At the PET-OMAD-S (machine-learned potential) level, SrPbBi2 [P4/mmm, tetragonal] shows a cell volume (Z = 1) of 123.3 Å³.
According to PBE, TlInV2O6 [R3, rhombohedral] has a cell volume (hexagonal axes) of 743.9 Å³, a number of formula units Z of 3 and a volume per atom of 24.80 Å³.
At the r²SCAN level, Ni4InBi [P-6m2] shows a cell volume of 85.97 Å³, a number of formula units Z of 1 and a volume per atom of 14.33 Å³.
At the vdW-DF2 level, MgRh2S4 [Fd-3m, cubic] shows a cell volume (56 atoms) of 1123 Å³ and a volume per atom of 20.06 Å³.
According to PBE0, Ti4Ni2O [Fd-3m, cubic] has a cell volume of 1435 Å³ and a number of formula units Z of 16.
At the PBEsol level, Ga5Al3Sb7As [Pm] shows a cell volume (16 atoms) of 448.0 Å³.
At the r²SCAN level, K2Pd3S4 [Fddd, orthorhombic] shows a cell volume of 1693 Å³, a number of formula units Z of 8 and a volume per atom of 23.51 Å³.
According to SevenNet-0 (machine-learned potential), MoCo4Al3 [P4/mmm, tetragonal] has a cell volume (Z = 1) of 98.99 Å³.
According to r²SCAN, Na2MnO2 [Immm, orthorhombic] has a cell volume of 129.0 Å³, a number of atoms in the cell of 10 and a volume per atom of 12.90 Å³.
According to PBEsol, TiFeCo2 [Fm-3m, cubic] has a cell volume (16 atoms) of 188.0 Å³.
At the r²SCAN level, Ca3ScTa3N8 [R-3m, rhombohedral] shows a cell volume (hexagonal axes) of 575.5 Å³ and a number of atoms in the cell of 45.
At the r²SCAN level, PbSnO3 (lead metastannate) [R3c, rhombohedral] shows a cell volume (hexagonal axes, 30 atoms) of 409.5 Å³.
According to PBEsol, Pb2AsNbO6 [Pmm2, orthorhombic] has a cell volume of 144.0 Å³ and a number of atoms in the cell of 10.
At the r²SCAN level, Ir7TcN16 [P1, triclinic] shows a cell volume of 221.0 Å³ and a number of atoms in the cell of 24.
At the PBEsol level, VCr2 [I4/mmm, tetragonal] shows a cell volume (6 atoms) of 69.89 Å³.
According to HSE06, Ca3La3AlGa2Si3 [C2, monoclinic] has a cell volume of 631.6 Å³ and a number of atoms in the cell of 24.
At the PBEsol level, In2B [P21/m, monoclinic] shows a cell volume (Z = 24) of 1431 Å³.
According to PET-MAD-S 1.6 (machine-learned potential), KHSe [P21/m] (remark: doubtful: it relaxed to a cell whose proportions differ from the given one's by over 8%) has a cell volume (6 atoms) of 154.2 Å³.
At the PBE level, Pd2AgBi [Fm-3m] shows a cell volume (Z = 4) of 298.1 Å³.
According to MACE-MPA-0 (machine-learned potential), SrPtGa6 [P4/mmm, tetragonal] has a cell volume of 162.6 Å³ and a number of atoms in the cell of 8.
At the r²SCAN level, Ir2WGa [P4/mmm] shows a cell volume of 57.36 Å³ and a number of formula units Z of 1.
At the LDA level, NbMoS4 [P-6m2, hexagonal] shows a cell volume of 105.3 Å³ and a number of atoms in the cell of 6.
At the PBE level, HfTa2NbO8 [Imm2, orthorhombic] shows a cell volume (24 atoms) of 293.2 Å³ and a volume per atom of 12.22 Å³.
At the GFN1-xTB (tight binding) level, In4P2AsSb [R3m] shows a cell volume (hexagonal axes, 24 atoms) of 687.2 Å³.